Task: estimate the r²SCANh result for K$_{2}$HgSnSe$_{4}$ (space group I$\bar{4}$2m, tetragonal) (biaxial ε$_{∥}$ = -1.5%, (001) plane).
Answer: calculated smallest direct gap 2.512 eV, energy relative to the unstrained cell 2.255 meV/atom and mean in-plane stress, positive in tension -0.804 GPa

Task: estimate the HSE06 result for Li$_{4}$Ge$_{2}$S$_{5}$O (space group Cm, monoclinic).
Answer: calculated smallest direct gap 1.752 eV and hole mass (harmonic mean over directions) 0.849 m_e

Q: What does r²SCAN give for Li$_{2}$U$_{3}$V$_{2}$O$_{15}$ (space group I4$_{1}$/amd, tetragonal)?
A: The electrons per atom (filled shells, O 2p) is 4.6 and the band centre from the valence band top (filled shells, O 2p) is -2.11 eV.

Task: estimate the r²SCAN+D3(BJ) result for Sr2Na2AsPO8 (space group Amm2).
Answer: mean electron effective mass 0.49 electron masses

Q: What does r²SCAN give for MnNi$_{9}$Si$_{2}$ (space group P4/mmm, tetragonal)?
A: The width of hyperbolic range is 0.00 eV and the mean interband ε2 from 800 to 2500 nm is 55.

Q: What does r²SCAN give for Zr$_{2}$Rh$_{3}$Ge (space group P6$_{3}$/mmc, hexagonal)?
A: The formation energy is -0.83 eV per atom.

Task: estimate the r²SCAN+rVV10 with HSE06 band edges result for Al on Ge's site in Cs2GeCl6 (space group Fm-3m) (in the growth that favours it most).
Answer: formation energy with Fermi level at valence band top (charge +1) 0.82 eV, formation energy with Fermi level at valence band top (charge 0) 0.88 eV and formation energy with Fermi level at valence band top (charge -1) 2.90 eV

Task: estimate the r²SCAN result for MgPd$_{5}$In$_{2}$ (space group I4/mmm, tetragonal).
Answer: resistivity times mean free path along worst axis 18.0 ×10⁻¹⁶ Ω m²

Task: estimate the r²SCAN result for CuAu-type NbIr (uniaxially strained by -1% along [100]).
Answer: lowest optical phonon at the zone centre (negative if imaginary) 148.2 cm⁻¹

Q: What does HSE06+SOC give for the interface of Al$_{x}$Ga$_{1-x}$P (x = 0.0625) with Al$_{x}$Ga$_{1-x}$P (x = 0.5625) on GaP(001)?
A: The electron barrier from the first layer into the second is -0.305 eV, the hole barrier from the first layer into the second is 0.291 eV, the calculated first layer's gap is 2.225 eV and the calculated second layer's gap is 2.211 eV.

Q: What does BEEF-vdW give for SnFe3Ge2 (space group P6/mmm) (-1.5% uniaxial strain along [11-20], other dimensions held) (remark: doubtful)?
A: The energy relative to the unstrained cell is 2.503 meV/atom and the uniaxial stress, positive in tension is -3.137 GPa.

Q: What does HSE06+SOC give for electron transport in SrMgGe (space group Pnma, orthorhombic)?
A: The Seebeck coefficient at 300 K (doping 1e+18 per cm³) is -393 μV/K, the Seebeck coefficient at 300 K (doping 1e+19 per cm³) is -204 μV/K, the Seebeck coefficient at 300 K (doping 1e+20 per cm³) is -101 μV/K and the Seebeck coefficient at 300 K (doping 1e+21 per cm³) is -57 μV/K.

Task: estimate the r²SCAN result for LaFeNi$_{2}$ (space group R$\bar{3}$m, rhombohedral).
Answer: field gradient Vzz (La) -11.8 ×10²¹ V/m², field gradient's asymmetry (La) 0.00, quadrupole coupling size (La) 58.5 MHz, highest NQR line (La) 12.5 MHz, field gradient Vzz (Fe) 8.06 ×10²¹ V/m² and field gradient's asymmetry (Fe) 0.00

Q: What does rVV10 give for LaZr$_{2}$Ga$_{2}$ (space group I4/mmm, tetragonal)?
A: The calculated band gap is 0.00 eV.

Task: estimate the r²SCAN+rVV10 result for C$_{30}$H$_{22}$N$_{4}$O$_{8}$ (space group P$\bar{1}$, triclinic).
Answer: shear modulus 10.0 GPa, Young's modulus 26.4 GPa, Poisson ratio 0.32, density 1.59 g/cm³, hydrostatic bulk modulus 16.7 GPa and universal anisotropy index 13

Task: estimate the r²SCAN+SOC result for Pt$_{2}$MnSi (space group Cmcm, orthorhombic).
Answer: orbital moments (spins along c, Pt) 0.007 μB and orbital moments (spins along c, Si) 0.003 μB

Task: estimate the r²SCAN result for Y$_{3}$Fe$_{7}$Al$_{2}$ (space group R$\bar{3}$m, rhombohedral) (remark: metallic, and in good metals electrons carry most of the heat).
Answer: bulk over shear modulus 1.48, longitudinal sound speed 5.43 km/s, transverse sound speed 3.24 km/s, mean sound speed 3.58 km/s, Debye temperature 421 K and minimum lattice thermal conductivity 1.0 W/(m K)

Q: What does r²SCAN with HSE06 band edges give for an oxygen vacancy in β-Bi$_{2}$Ti$_{4}$O$_{11}$ (on the 4i (0.06, 0, 0.67) site) (remark: further charges may be stable; By its imaginary polar vibration the perfect crystal would distort at 0 K, and these numbers are for the undistorted form)?
A: The transition level above valence band (+2/0) is 2.89 eV and the transition level below conduction band (+2/0) is 0.64 eV.

Q: What does r²SCAN give for Ca2YS3 (space group P-3m1) (-1.5% uniaxial strain along [0001])?
A: The lowest optical phonon at the zone centre (negative if imaginary) is 122.6 cm⁻¹.

Task: estimate the HSEsol result for MoNb (space group Fd$\bar{3}$m, cubic) (using the TaNb cell parameters).
Answer: calculated band gap 0.00 eV

Task: estimate the r²SCAN+rVV10 with HSE06 band edges result for the titanium diselenide/germanium monosulfide monolayer contact (remark: this method failed a lab check: a barrier's change between two contacts, against spectra).
Answer: electron barrier 2.06 eV and hole barrier 0.338 eV

Q: What does r²SCAN give for CaMg$_{2}$Rh (space group Cmcm, orthorhombic)?
A: The unscreened plasma energy of free electrons is 4.30 eV, the least unscreened plasma energy over polarisations is 3.91 eV, the lowest plasmon is 8.75 eV, the plasmonic quality −ε1/ε2 at 633 nm is 0.67, the sunlight absorbed by an opaque piece is 33 % and the daylight through a 10 nm film is 34 %.

Q: What does r²SCAN+SOC give for electron transport in α-cristobalite SiO$_{2}$ (space group P4$_{1}$2$_{1}$2, tetragonal)?
A: The Seebeck coefficient at 300 K (doping 1e+18 per cm³) is -413 μV/K, the Seebeck coefficient at 300 K (doping 1e+19 per cm³) is -222 μV/K and the Seebeck coefficient at 300 K (doping 1e+20 per cm³) is -73 μV/K.

Task: estimate the r²SCAN with HSE06 band edges result for a substitutional aluminum impurity at the silicon site in zircon-type ZrSiO$_{4}$ (Δμ at the growth limit of lowest defect ΔH$_{f}$) (remark: further charges may be stable).
Answer: formation energy with Fermi level at valence band top (charge +1) 3.00 eV, formation energy with Fermi level at valence band top (charge 0) 2.27 eV and formation energy with Fermi level at valence band top (charge -1) 3.30 eV